LaAl2Ge2 (space group #164) | PBEsol | volume of the unit cell (5 atoms): 110.0 Å³ | volume per atom: 22.00 Å³